Computed values

Calculations on amorphous Ge22Sb39Se39 (at.%) with r2SCAN+rVV10 (remark: a learned potential made the glass; its conductivities tend to be high) yield a Cahill-Pohl minimum thermal conductivity at 300 K of 0.30 W/(m K), a Cahill-Pohl minimum thermal conductivity at high temperature of 0.31 W/(m K), a longitudinal speed of sound of 2.52 km/s and a transverse speed of sound of 1.39 km/s.
Calculations on amorphous Hf70Ba30 oxide with r2SCAN+rVV10 (remark: a learned potential made the glass) yield a Cahill-Pohl minimum thermal conductivity at 300 K of 0.70 W/(m K), a Cahill-Pohl minimum thermal conductivity at high temperature of 0.75 W/(m K), a longitudinal speed of sound of 4.08 km/s and a transverse speed of sound of 2.10 km/s.